Calculated properties

Q: What does r²SCAN give for Na2ZnB6O11 [C2/c]?
A: The highest polar longitudinal frequency is 1545 cm-1.

Task: estimate the r²SCAN result for potassium indium tungstate [P-3m1].
Answer: highest polar longitudinal frequency 1009 cm-1